## Y5Mn2C7 in Cmmm
DFT-r2SCAN results
avg. Bader vol. (Y): 14.3 Å³
avg. Bader vol. (Mn): 12.9 Å³
avg. Bader vol. (C): 14.5 Å³

## ZrCoNiIn in #216
DFT-r2SCAN results
avg. Bader vol. (Zr): 13.8 Å³
avg. Bader vol. (Co): 15.2 Å³
avg. Bader vol. (Ni): 15.7 Å³
avg. Bader vol. (In): 17.9 Å³